formula  method  remark  result
ZnSTe (Te content 43.75%)–Zn0.9375Cd0.0625S0.8125Te0.1875 heterointerface, (001) orientation, at the in-plane lattice constant of GaAs  HSE06 + SOC  -  conduction band step from the first layer to the second layer -0.335 eV; valence band step from the second layer to the first layer 0.426 eV; theoretical band gap of the first layer 2.200 eV; theoretical band gap of the second layer 2.291 eV
β-Al0.75In0.5Ga0.75O3/β-Al0.75In0.25GaO3 on β-Ga2O3(−201)  a dielectric-dependent hybrid + SOC  -  conduction band step from the first layer to the second layer 0.326 eV; theoretical band gap of the first layer 4.969 eV; theoretical band gap of the second layer 5.527 eV
InGaAs (In content 87.5%)–InAlAs (In content 75%) heterointerface, (001) orientation, at the in-plane lattice constant of InP  HSE06 + SOC  -  conduction band step from the first layer to the second layer 0.340 eV; valence band step from the second layer to the first layer 0.169 eV; theoretical band gap of the first layer 0.369 eV; theoretical band gap of the second layer 0.878 eV
In0.625Ga0.375As0.875P0.125–InAlP (In content 87.5%) heterointerface, (001) orientation, at the in-plane lattice constant of InP  HSE06 + SOC  -  conduction band step from the first layer to the second layer 0.480 eV; valence band step from the second layer to the first layer 0.434 eV; theoretical band gap of the first layer 0.659 eV; theoretical band gap of the second layer 1.57 eV
InGaSb (In content 6.25%)–Al0.8125Ga0.1875As0.0625Sb0.9375 heterointerface, (001) orientation, at the in-plane lattice constant of Al0.625Ga0.375Sb  HSE06 + SOC  -  conduction band step from the first layer to the second layer 0.547 eV; valence band step from the second layer to the first layer 0.409 eV; theoretical band gap of the first layer 0.461 eV; theoretical band gap of the second layer 1.416 eV
silicon–SiGe (Ge content 3.125%) heterointerface, (001) orientation, at the in-plane lattice constant of Ge  HSE06 + SOC  -  conduction band step from the first layer to the second layer 0.0216 eV; valence band step from the second layer to the first layer -0.0302 eV; theoretical band gap of the first layer 0.469 eV; theoretical band gap of the second layer 0.460 eV
ZnCdSe (Zn content 50%)–Hg0.25Mg0.75S0.3125Se0.6875 heterointerface, (001) orientation, at the in-plane lattice constant of InP  HSE06 + SOC  -  conduction band step from the first layer to the second layer 0.126 eV; valence band step from the second layer to the first layer 0.488 eV; theoretical band gap of the first layer 1.75 eV; theoretical band gap of the second layer 2.36 eV
In0.4375Ga0.5625As0.9375Sb0.0625–Hg0.0625Cd0.9375S0.8125Se0.0625Te0.125 heterointerface, (110) orientation, at the in-plane lattice constant of InP  HSE06 + SOC  this method failed a lab check: barrier for electrons  conduction band step from the first layer to the second layer 0.057 eV